First-principles data

Task: estimate the r2SCAN with spin–orbit coupling result for TaV2Ga intermetallic [P4/mmm].
Answer: MAE density -1.51 MJ/m³ and MAE -0.29 meV per magnetic atom

Q: What does r2SCAN+U give for Mn4FeO8 (manganese iron oxide) [C2/m]?
A: The bulk modulus is 97 GPa.

Task: estimate the TASK result for LuGaSe2 (lutetium gallium selenide) [R-3m].
Answer: direction-averaged hole mass mh (harmonic mean) 0.224 m_e

Q: What does r2SCAN+rVV10 give for HfN(100)/ML GeSe (remark: the sheet didn't stay whole)?
A: The Wad (unrelaxed) is 1.56 J/m², the interlayer spacing at the contact is 2.85 angstrom, the contact work function is 2.31 eV and the shift of the vacuum level caused by the 2D overlayer is 1.48 eV.